Simulation summary

SnGa2In (Pmmn) | r2SCAN meta-GGA | energy above the ground-state hull: 116 meV/atom | cohesive energy per atom: 2.72 eV per atom | density of states at the Fermi energy: 0.44 per eV per atom | Sommerfeld constant without mass enhancement: 4.12 mJ/(mol K²) | density: 6.75 g/cm3 | formation energy per atom including spin-orbit coupling: 0.117 eV per atom
Ni3Pt2 (I4/mmm), (101) slab, film 7.9 angstroms in thickness | PBEsol+DMFT | Sommerfeld coefficient γ: 57.80 mJ/(mol K²)
LiAg3Ir2O6 (C2/m) | r2SCAN meta-GGA | phonon entropy Sph(50 K): 35 J/(mol K) | phonon entropy Sph(100 K): 97 J/(mol K) | phonon entropy Sph(200 K): 209 J/(mol K) | phonon entropy Sph(298 K): 298 J/(mol K) | phonon entropy Sph(600 K): 484 J/(mol K) | phonon entropy Sph(1000 K): 631 J/(mol K)
GaCuPd3 (Cmcm) | r2SCAN meta-GGA | energy above the ground-state hull: 6 meV/atom | cohesive energy per atom: 4.25 eV per atom | density of states at the Fermi energy: 0.27 per eV per atom | Sommerfeld constant without mass enhancement: 3.15 mJ/(mol K²) | density: 10.79 g/cm3
Ti3RuZn4 (P4/mmm) | PBEsol+DMFT | Sommerfeld coefficient γ: 24.560 mJ/(mol K²)
NiIn2Sb3 (P2) | PET-MAD, harmonic, at constant volume, on a structure that the potential relaxed and DFT didn't | harmonic vibrational heat capacity at T = 298 K using a machine-learning force field (MLFF): 144.6 J/(mol K)
RhIr2Cu (C2/m) | r2SCAN meta-GGA | energy above the ground-state hull: 49 meV/atom | cohesive energy per atom: 5.87 eV per atom | density of states at the Fermi energy: 0.72 per eV per atom | Sommerfeld constant without mass enhancement: 6.76 mJ/(mol K²) | density: 16.89 g/cm3 | formation energy per atom including spin-orbit coupling: 0.019 eV per atom
CoFeSi (Pnma), +1.2% (010) biaxial strain | PBEsol+DMFT | Sommerfeld coefficient γ: 20.604 mJ/(mol K²)
AlMnCr (I4mm), (100) slab, film 5.7 angstroms in thickness | PBEsol+DMFT | Sommerfeld coefficient γ: 13.950 mJ/(mol K²)
Pb3Ti5 (Cmcm) | PBEsol+DMFT at 600 K with a fixed double counting | proportion of states on the magnetic ions at the poorer edge of the DMFT band gap, defined as 0 if the gap is absent or set by a broad band: 0.00 % | electronic heat capacity coefficient by DMFT: 32.48 mJ/(mol K²)
Sc3MgO (Cm) | r2SCAN meta-GGA | energy above the ground-state hull: 86 meV/atom | cohesive energy per atom: 4.56 eV per atom | density of states at the Fermi energy: 0.76 per eV per atom | Sommerfeld constant without mass enhancement: 9.00 mJ/(mol K²) | density: 2.89 g/cm3
ScY4Sb5 (I4/m) | r²SCAN+rVV10 | energy above the ground-state hull: 15 meV/atom | cohesive energy per atom: 4.89 eV per atom | density of states at the Fermi energy: 0.12 per eV per atom | Sommerfeld constant without mass enhancement: 2.9 mJ/(mol K²) | density: 5.84 g/cm3 | formation energy per atom including spin-orbit coupling: -1.337 eV per atom